Simulation summary

Formula; Symmetry; Method; Energy above hull [meV/atom]; Cohesive energy [eV/atom]; States at Fermi level [per eV per atom]; Unenhanced Sommerfeld coefficient [mJ/(mol K²)]; Density [g/cm³]; Formation energy with spin-orbit coupling [eV/atom]; experiment
Ir3Nb; Pm-3m; DFT (r2SCAN); 9; 7.63; 0.31; 2.96; 18.75; -0.670; density 18.8 g/cm³ (L12)